Computed values

## urusovite CuAlO(AsO4), (10-2)-oriented surface, terminated by O over O
r2SCAN results
computed gap at face: 0.72 eV

## Ba3SrIn4 (space group P4/mmm)
r2SCAN results
nearest neighbours (Sr–In): 3.52 Å
nearest neighbours (Ba–In): 3.67 Å

## intermetallic YPd2Sn(10-10) (space group P6_3/mmc), 7.8 Å thick layer
mBEEF results
density of states within about 0.2 eV of the Fermi level: 0.692 states/eV per atom

## barium nickel tin oxide Ba3NiSn2O9 (space group P-3m1)
r2SCAN+U results
rms displacement at 298 K (Ba, c): 0.073 Å
rms displacement at 298 K (Ba, perpendicular to c): 0.073 Å
rms displacement at 298 K (Ni, c): 0.058 Å
rms displacement at 298 K (Ni, perpendicular to c): 0.057 Å
rms displacement at 298 K (Sn, c): 0.055 Å
rms displacement at 298 K (Sn, perpendicular to c): 0.055 Å

## ordered SrSe0.75S0.25 (space group P4/mmm), N on the S site
r2SCAN+rVV10 with HSE06 band edges results
emission width at 300 K (electron capture at charge 0): 0.47 eV

## intermetallic Sr4Sn2Bi5 (space group P2/m)
r2SCAN+rVV10 results
electrons per atom (filled shells, Sn 5s): 1.6
band centre from the Fermi level (filled shells, Sn 5s): -7.25 eV
electrons per atom (filled shells, Sn 5p): 3.2
band centre from the Fermi level (filled shells, Sn 5p): -2.27 eV
electrons per atom (filled shells, Bi 6s): 1.9
band centre from the Fermi level (filled shells, Bi 6s): -10.76 eV

## BaF2(110) (Fm-3m) deposited on BaZrN2(001) (P4/nmm)
r2SCAN+rVV10 with HSE06 band edges results
valence offset (film less substrate): -5.57 eV
conduction offset (film less substrate): 1.28 eV

## ZnMn4F10 (space group R-3m)
HSE06 results
computed least direct gap: 4.91 eV

## calcium palladium rhodium fluoride Ca6Pd5RhF24 (space group Fmmm)
HSE06 results
remark: the magnetic order is undecided
largest atomic moment: 0.67 μB
magnetisation: 0.02 T

## ThOSe (space group P4/nmm), N on the Se site
HSE06 results
transition level above valence band (+1/0): 0.38 eV
transition level below conduction band (+1/0): 1.23 eV
transition level above valence band (0/-1): 0.55 eV
transition level below conduction band (0/-1): 1.06 eV

## zirconium silicide Zr2Si3 (space group Fdd2)
PBEsol results
volume: 16 Å³/atom

## LaTi(PO4)2 (space group C2)
r2SCAN+U results
vibrational free energy (50 K): 89 meV/atom
vibrational free energy (100 K): 87 meV/atom
vibrational free energy (200 K): 79 meV/atom
vibrational free energy (298 K): 65 meV/atom
vibrational free energy (600 K): -11 meV/atom
vibrational free energy (1000 K): -164 meV/atom

## cubic TmH2
r2SCAN results
elastic constant (C11): 154 GPa
elastic constant (C12): 65.4 GPa
elastic constant (C44): 83.9 GPa

## K4Ca(CN2)3 (space group Im-3m)
r2SCAN results
formation energy: -0.7 eV/atom

## scandium nickel boride ScNi12B6 (space group R-3m)
r2SCAN results
formation energy: -0.3 eV/atom

## beta-Li3TaO4, Ti on the Ta site
r2SCAN with HSE06 band edges results
remark: further charges may be stable
unpaired electrons (charge +1): 0.00
unpaired electrons (charge 0): 1
unpaired electrons (charge -1): 0.00
unpaired electrons (charge -2): 1

## intermetallic LaTiSn (space group P4/nmm)
r2SCAN results
magnetisation: 0.051 T
spin polarisation at Fermi level: 9 %

## intermetallic Os2Sn3 (space group Pbcn)
Boltzmann equation in r2SCAN results
share of the lattice thermal conductivity that is tunnelling between modes at 300 K by the Boltzmann equation in r2SCAN: 17.57 %
ratio of the best direction's lattice thermal conductivity to the worst's at 300 K by the Boltzmann equation in r2SCAN: 1.21
lattice thermal conductivity in its worst direction at 300 K by the Boltzmann equation in r2SCAN: 1.86 W/(m K)
mean width of the phonons, as a share of their frequency, at 300 K by the Boltzmann equation in r2SCAN: 1.38 %
mean lattice thermal conductivity in r2SCAN at 300 K: 2.05 W/(m K)

## thulium silver germanide TmAgGe (space group P-62m)
r2SCAN results
shear modulus: 60 GPa
Young's modulus: 148 GPa

## Ca2Ir4ZnAs3 (space group P-4m2)
r2SCAN results
mean Bader charge (Ca): 1.43 e
mean Bader charge (Ir): -0.79 e
mean Bader charge (Zn): 0.44 e
mean Bader charge (As): -0.05 e

## LiSc2OsO6 (space group P21/c), +0.5% biaxial strain in the (001) plane
r2SCAN results
lattice constant a: 5.075 Å
lattice constant b: 5.363 Å
lattice constant c: 9.077 Å
density: 6.015 g/cm³
mean distance to the nearest neighbour: 1.991 Å
shortest distance from Li to its first shell of neighbours: 1.970 Å

## I-42d AgGaS2(101) on I-42d ZnSiAs2(101)
r2SCAN+rVV10 with HSE06 band edges results
remark: this method missed its lab check
valence offset (film less substrate): -1.48 eV
conduction offset (film less substrate): -0.90 eV

## amorphous SiN1.333, Hf on the Si site
HSE06 results
remark: this method missed its lab check in oxides; a learned potential made the glass; only 2 of 6 sites gave a value
standard deviation over sites of the vertical level above valence band (charge -1 to 0): 0.44 eV

## amorphous Si50Ca29B21 oxide
r2SCAN+rVV10 results
remark: a learned potential made the glass
mean Born charge (B): 2.10 e
mean Born charge (Ca): 2.34 e
mean Born charge (O): -1.66 e
mean Born charge (Si): 3.11 e

## intermetallic MnNi7 (space group Im-3m)
PBEsol results
magnetic moment: 0.9 μB/atom

## intermetallic Y5RhGa2 (space group Pbam)
r2SCAN results
resistivity times mean free path along worst axis: 36.7 ×10⁻¹⁶ Ω m²

## BiFeSc2O6 (space group R3)
r2SCAN+U results
Neel temperature: 8.9 K
mean field temperature: 12 K
Curie Weiss temperature: -5.6 K
magnon bandwidth: 1.6 meV
fastest magnon speed: 0.79 km/s
slowest magnon speed: 0.61 km/s

## Cr2Mn (space group Cmcm), +1.6% biaxial strain in the (010) plane
CHGNet 0.3.0 (machine-learned potential) results
lowest optical phonon at the zone centre (negative if imaginary): 42.64 cm⁻¹

## Pd14AlSn (space group P4/mmm)
r2SCAN results
electrons per atom (filled shells, Pd 4d): 9.3
band centre from the Fermi level (filled shells, Pd 4d): -2.59 eV
electrons per atom (filled shells, Al 3p): 1.9
band centre from the Fermi level (filled shells, Al 3p): -3.90 eV
electrons per atom (filled shells, Sn 5s): 1.3
band centre from the Fermi level (filled shells, Sn 5s): -8.33 eV

## intermetallic CrRh2Pt (space group P4/mmm)
r2SCAN results
nearest neighbours (Cr–Rh): 2.70 Å
nearest neighbours (Rh–Pt): 2.70 Å

## vanadium cobalt germanide VCoGe (space group F-43m), at T = 600 K
r2SCAN results
cubic forces at classical thermal displacements percent of harmonic: 18
four phonon percent of heat carrying phonons scattering: 8
tunnelling percent of conductivity: 1

## vanadium tin platinum sulfide VSn2PtS8 (space group P2/m), uniaxial ε_[100] = -3.6%, ε⊥ = 0
r2SCAN+rVV10 results
computed band gap: 0.0 eV